compound; space group; functional; remark; result
nickel palladium silicide (Ni3PdSi4); No. 11; r2SCAN; -; "root-mean-square Fermi velocity 6.73 10⁵ m/s; plasma frequency along a 5.42 eV; plasma frequency along b 5.13 eV; plasma frequency along c 4.36 eV"
Ni3SnN; Pm-3m; r2SCAN; -; volume 11.6 Å³ per atom
intermetallic Ta3Nb4Rh; No. 123; r2SCAN; -; "interband ε2 (3 eV) 16; interband ε2 (5 eV) 15"
HfSiO4 with a crystalline Cu3Ta overlayer; -; r2SCAN; a learned potential made the glass; "work function of the parted electrode 4.307 eV; unrelaxed work of separation 1.766 J/m²"
Sn5Si3; P-4m2; MACE-MPA-0 (machine-learned potential); -; "shear modulus (Hill average) 16.13 GPa; Young's modulus (Hill average) 43.94 GPa; elastic constant C11 72.65 GPa; elastic constant C12 35.19 GPa; elastic constant C13 47.22 GPa; elastic constant C33 76.40 GPa"
intermetallic SrIrIn2; No. 63; r2SCAN; -; "rms displacement at 298 K (Sr, a) 0.109 Å; rms displacement at 298 K (Sr, b) 0.094 Å; rms displacement at 298 K (Sr, c) 0.111 Å; rms displacement at 298 K (Ir, a) 0.090 Å; rms displacement at 298 K (Ir, b) 0.092 Å; rms displacement at 298 K (Ir, c) 0.090 Å"
NaCrP2O7; P21/c; r²SCAN+U; -; "shear modulus 56.5 GPa; Young's modulus 140 GPa; Poisson ratio 0.24; density 3.28 g/cm³; hydrostatic bulk modulus 85.8 GPa; universal anisotropy index 0.71"
GeSe4Sn; No. 112; vdW-DF2; doubtful: it includes the strain energy of another functional's geometry; formation energy -0.18 eV per atom